## SmBi2O4Br [P4/mmm], calculated at 300 K
r²SCAN results
cubic anharmonic force as a percentage of the harmonic force at classical thermal displacements: 15
Γ_4ph as a percentage of Γ_total for heat-carrying phonons: 13
tunnelling contribution as a percentage of thermal conductivity: 3

## HfO2 [Pca21], Cd on Hf's site
r2SCAN with HSE06 band edges results
remark: further charges may be stable
number of singly occupied orbitals in the 0 charge state: 0.00
number of singly occupied orbitals in the -1 charge state: 1
number of singly occupied orbitals in the -2 charge state: 0.00

## Ba2Au [Fm-3m], 197Au Mössbauer spectrum
r²SCAN results
Mössbauer quadrupole splitting of gold: 0.00 mm/s

## Hf2ZrTiSe8 [C2/m]
vdW-DF-cx results
mean atomic volume: 24.8 Å3/atom

## V6B3C [Amm2], constrained to the Mo6B3C lattice
PBEsol results
minimum optical phonon frequency ω_min at the Γ point (imaginary modes negative): 190.1 cm⁻¹

## Cu2PuO2(PO4)2 [C2/m]
r²SCAN results
bulk modulus K: 78 GPa

## BaSrMgZnSi2 [Pmm2], periodic 1/1 multilayer
PBEsol results
heat of formation: -0.39 eV atom⁻¹

## O3-type NaCoO2
r2SCAN+U results
convex hull distance ΔE_hull: 0.0 meV atom⁻¹
density: 5.08 g/cc

## In2Ga2Se3Te [P1], Hg substituting for Ga (next to 1 Ga and 3 Se), 1 in 8
rVV10 results
calculated HOMO-LUMO gap: 0.000 eV

## KCuVCl6 [C2]
r2SCAN+U+rVV10 results
calculated minimum direct band gap: 0.87 eV

## Ga2As2HBr [P3m1]
HSE06+D3 results
mean atomic volume: 21.7 Å3/atom

## Ta2NbMo2 [C2/m]
r²SCAN results
real part of the dielectric constant at a wavelength of 633 nm: -1.7
imaginary relative permittivity (2nk) at 633 nm: 23